rhombohedral LaAlO3 (R-3c), Mg on Al's site next to a vacancy of Al by PBE0 (remark: the host may rearrange around Mg_Al–v_Al(0); the host may rearrange around v_Al(+1); a level of Mg_Al–v_Al may be missing) → E_bind (isolated defects minus complex) for Mg_{Al}′ + Vac_{Al}• ⇌ (Mg_{Al}–Vac_{Al})× 1.15 eV
CuAlₓSc₁₋ₓO₂ (x = 0.367) (R3̄m), disordered solid solution by r2SCAN → alloy formation energy relative to the end members 38.0 meV per atom, symmetric Margules parameter W 0.654 eV per shared site, D_calc 4.77 g/cm^3, excess volume relative to Vegard's law 0.1 %
Be1 Ca1 O5 Y2 (Pna2₁) by r2SCAN → D_calc 5.08 g/cm^3, E_hull (compound itself excluded from the hull) 27 meV per atom, atomization energy per atom 6.65 eV atom⁻¹
Sc3 Y1 (P6₃/mmc) by r2SCAN → R(450 nm) 58 %, R(550 nm) 54 %, R(633 nm) 53 %, R(650 nm) 52 %
C₂H₆NaO₃PSe (P2₁/c) by r²SCAN+rVV10 → principal EFG component Vzz at the Se site -50.5 ×10²¹ V/m², EFG asymmetry parameter η at the Se site 0.57
BaBiSbO6 (P-31c), at 300 K by r2SCAN → frequency below which phonons contribute 50% of κL 54 cm-1, frequency below which phonons contribute 90% of κL 211 cm-1
nickel arsenic sulfide (NiAsS) (P2₁3) by r2SCAN → D_calc 6.01 g/cm^3, E_hull (compound itself excluded from the hull) -22 meV per atom, atomization energy per atom 3.86 eV atom⁻¹, D(EF) 0.58 per eV per atom; vs measured: density 5.9 g/cm³ (gersdorffite, average for mineral)
Ga2 Mn6 Sn4 Y1 (P6/mmm) by r2SCAN → principal EFG component Vzz at the Ga site -7.01 ×10²¹ V/m², EFG asymmetry parameter η at the Ga site 0.00, magnitude of the Ga quadrupole coupling constant 29.0 MHz, position of the highest-frequency peak in the gallium NQR spectrum 14.5 MHz
As1 O6 Sc1 Sr2 (Fm3̄m) by HSE06 → electronic part of the relative permittivity (εel) 3.83, refractive index n 1.96, birefringence δ 0.000, normal-incidence reflectance below the band gap 0.105, electronic polarisability 13.8 Å³ per formula unit
silver thiophosphate (Ag₃PS₄) (Pmn2₁), under biaxial strain of +1% in the (100) plane, other dimensions fixed by PBEsol (remark: doubtful) → mean electronic dielectric constant ε∞ 7.795, isotropically averaged refractive index n(λ → ∞) 2.792
Mg1 Rh4 Sn3 (I4/mmm) by r2SCAN → rhodium 4d density of states at the Fermi energy per eV per rhodium atom 0.55, tin 5s density of states at the Fermi energy per eV per tin atom 0.091, tin 5p density of states at the Fermi energy per eV per tin atom 0.27
Al1 Pd4 (I4/m) by r2SCAN → volume per atom 15 Å³/atom